DFT results

r2SCAN+rVV10 gives BaSrAgBi (F-43m) a unit cell volume of 548.0 Å³, a number of formula units Z of 4 and a volume per atom of 34.25 Å³.

PBEsol gives TiTaAl6 (P4/mmm) a unit cell volume (Z = 1) of 124.6 Å³ and a volume per atom of 15.58 Å³.